monoclinic Cu2 Te3 Zr1 (space group No. 12), (100) slab by r²SCAN+rVV10 => surface energy σ 0.41 J/m2
La5Ni2 (space group C2/c), (100) surface, no spin by r2SCAN => surface energy σ 0.82 J/m2